With DFT-PBEsol, we obtain for tetragonal TaTiMoRh [#99] a unit cell volume of 61.77 Å³ and a number of atoms in the cell of 4.